Tl₄SnI₆ in No. 55 was studied in r2SCAN+rVV10, where its magnetic moment per atom equals 0.00 μ_B/atom.